Calculations on Li2Co(PO4)F (space group Pnma) with HSE06 yield a largest absolute integrated magnetization in any Co atomic sphere of 2.63 μ_B.
Calculations on Ca3MnO4 (calcium manganese oxide) (space group No. 47) with HSE06 yield a largest absolute integrated magnetization in any Mn atomic sphere of 4.34 μ_B.
With HSE06, we obtain for PbCo2F8 (lead cobalt fluoride) (space group No. 121) a largest absolute integrated magnetization in any Co atomic sphere of 3.16 μ_B and a largest absolute integrated magnetization in any F atomic sphere of 0.14 μ_B.
With HSE06, we obtain for Mg14ZnFeO16 (magnesium zinc iron oxide) (space group No. 123) a largest absolute integrated magnetization in any Fe atomic sphere of 3.44 μ_B.
With HSE06, we obtain for Hg2MnF8 (mercury manganese fluoride) (space group No. 12) a largest absolute integrated magnetization in any Mn atomic sphere of 2.53 μ_B.
Calculations on FePdBr5 (iron palladium bromide) (space group No. 15) with HSE06 yield a largest absolute integrated magnetization in any Fe atomic sphere of 3.88 μ_B and a largest absolute integrated magnetization in any Br atomic sphere of 0.17 μ_B.
Calculations on Na3RhF7 (sodium rhodium fluoride) (space group No. 8) with HSE06 yield a largest absolute integrated magnetization in any Rh atomic sphere of 0.61 μ_B.
Calculations on AgCrBr4 (space group P2/m) with HSE06 yield a largest absolute integrated magnetization in any Cr atomic sphere of 2.95 μ_B.
Calculations on Mg3Fe2O5 (magnesium iron oxide) (space group No. 2) with HSE06 yield a largest absolute integrated magnetization in any Fe atomic sphere of 3.44 μ_B.
Calculations on CuCoAs2O7 (space group No. 1) with HSE06 yield a largest absolute integrated magnetization in any Co atomic sphere of 2.60 μ_B and a largest absolute integrated magnetization in any Cu atomic sphere of 0.78 μ_B.
With HSE06, we obtain for Bi2PaMoO8 (bismuth protactinium molybdenum oxide) (space group No. 65) a largest absolute integrated magnetization in any Mo atomic sphere of 0.47 μ_B.
Calculations on CaCuF6 (calcium copper fluoride) (space group No. 2) with HSE06 yield a largest absolute integrated magnetization in any Cu atomic sphere of 0.57 μ_B and a largest absolute integrated magnetization in any F atomic sphere of 0.18 μ_B.
Calculations on Ag3Co2Br8 (silver cobalt bromide) (space group No. 12) with HSE06 yield a largest absolute integrated magnetization in any Co atomic sphere of 2.58 μ_B and a largest absolute integrated magnetization in any Ag atomic sphere of 0.13 μ_B.
With HSE06, we obtain for LaBi2O4Se (space group No. 123) a largest absolute integrated magnetization in any Se atomic sphere of 0.79 μ_B.
With HSE06, we obtain for LaBi3Cr4O12 (space group Pm) a largest absolute integrated magnetization in any Cr atomic sphere of 2.43 μ_B.
With HSE06, we obtain for NiGa2O4 (nickel gallium oxide) (space group No. 8) a largest absolute integrated magnetization in any Ni atomic sphere of 1.70 μ_B.
Calculations on RbVOF3 (space group Pbam) with HSE06 yield a largest absolute integrated magnetization in any V atomic sphere of 0.73 μ_B and a largest absolute integrated magnetization in any O atomic sphere of 0.11 μ_B.
Calculations on PbFeCl5 (lead iron chloride) (space group No. 15) with HSE06 yield a largest absolute integrated magnetization in any Fe atomic sphere of 3.94 μ_B and a largest absolute integrated magnetization in any Cl atomic sphere of 0.14 μ_B.
Calculations on Dy5Mn2O12 (dysprosium manganese oxide) (space group No. 12) with HSE06 (remark: 4f moments left out) yield a largest absolute integrated magnetization in any Mn atomic sphere of 2.60 μ_B and a largest absolute integrated magnetization in any O atomic sphere of 0.27 μ_B.
With HSE06, we obtain for V3(PO4)2 (space group P21/c) a largest absolute integrated magnetization in any V atomic sphere of 2.27 μ_B.
Calculations on RbNaCu2F6 (rubidium sodium copper fluoride) (space group No. 123) with HSE06 yield a largest absolute integrated magnetization in any Cu atomic sphere of 0.86 μ_B.
Calculations on AgOF2 (space group No. 5) with HSE06 yield a largest absolute integrated magnetization in any Ag atomic sphere of 0.61 μ_B, a largest absolute integrated magnetization in any O atomic sphere of 0.56 μ_B and a largest absolute integrated magnetization in any F atomic sphere of 0.18 μ_B.
With HSE06, we obtain for C8H20Cl4CuN2O4 (space group P21/c) a largest absolute integrated magnetization in any Cu atomic sphere of 0.65 μ_B.
Calculations on CoGa2TiO6 (space group R3) with HSE06 yield a largest absolute integrated magnetization in any Co atomic sphere of 2.58 μ_B.
With HSE06, we obtain for VI2Br (space group No. 12) a largest absolute integrated magnetization in any V atomic sphere of 1.91 μ_B.
With HSE06, we obtain for NiCO4 (space group P21) a largest absolute integrated magnetization in any Ni atomic sphere of 1.71 μ_B and a largest absolute integrated magnetization in any O atomic sphere of 0.58 μ_B.
With HSE06, we obtain for NiV2S5 (nickel vanadium sulfide) (space group No. 63) a largest absolute integrated magnetization in any V atomic sphere of 0.96 μ_B and a largest absolute integrated magnetization in any S atomic sphere of 0.15 μ_B.
With HSE06, we obtain for Na2MoCl6 (sodium molybdenum chloride) (space group No. 148) a largest absolute integrated magnetization in any Mo atomic sphere of 1.41 μ_B.
With HSE06, we obtain for PtCrSbO6 (space group No. 102) a largest absolute integrated magnetization in any Cr atomic sphere of 2.44 μ_B.
With HSE06, we obtain for BaN (barium nitride) (space group No. 12) a largest absolute integrated magnetization in any N atomic sphere of 0.24 μ_B.
Calculations on CaCrSiO5 (space group No. 15) with HSE06 yield a largest absolute integrated magnetization in any Cr atomic sphere of 1.69 μ_B and a largest absolute integrated magnetization in any O atomic sphere of 0.13 μ_B.
With HSE06, we obtain for BaCeI2Br2 (space group C2/c) a largest absolute integrated magnetization in any Ce atomic sphere of 1.14 μ_B.